Calculated properties

formula; symmetry; functional; volume of the unit cell (224 atoms) [Å³]; volume per atom [Å³]
BaZnSnS4; Fdd2, no. 43; r²SCAN; 6075; 27.12